crystal	symmetry	case	theory	remark	result
amorphous Si77La23 oxynitride with 23% N	-	-	a learned potential	-	dens. 3.545 g/cm^3; total atom concentration 71.936 atoms/nm³; average cation coordination number 4.693
Mg₂Cu₃Si	#194	-	r2SCAN meta-GGA	-	magnetic moment per atom 0.00 μ_B/atom
TaWGe₂Si₂	#12	-	PET-MAD-S 1.6 (machine-learned potential)	without LO-TO splitting	top zone-centre optical mode 332 cm-1
BaAs₃	#14	-	HSE06 hybrid DFT	-	calculated energy band gap 1.56 eV
MnTe₂S₆	#12	-	r2SCAN+rVV10	may be too low, without LO-TO splitting	ω_max 369 cm-1
YRh₄Si₂	#62	-	r2SCAN meta-GGA	-	elastic stiffness constant C11 298 GPa; elastic stiffness constant C12 155 GPa; elastic stiffness constant C13 146 GPa; elastic stiffness constant C22 298 GPa; elastic stiffness constant C23 159 GPa; elastic stiffness constant C33 252 GPa
(100) BaAu₂ZnIn surface	#119	9.0 Å film	r2SCAN meta-GGA	-	⟨dNN⟩ 2.833 Å; geometric slab thickness excluding atomic radii 7.000 Å; minimum nearest-neighbour distance 2.644 Å
La3Se4	I-43d	(110) surface, ending in La over Se	r2SCAN+rVV10	-	work function φ 2.30 eV
Zn₅TeSe₄	#160	at 300 K	r2SCAN meta-GGA	-	50% thermal conductivity accumulation frequency 42 cm-1; 90% thermal conductivity accumulation frequency 93 cm-1
Sr₂YAsO₆	#148	-	r2SCAN meta-GGA	-	average electron effective mass 0.57 m_e
InGaPAs	#160	-	r2SCAN meta-GGA	-	lowest q = 0 optical phonon frequency ν_opt (minus sign if imaginary) 43.57 cm-1
ZnPd₂Cu	#225	-	AM05	-	calculated energy band gap 0.00 eV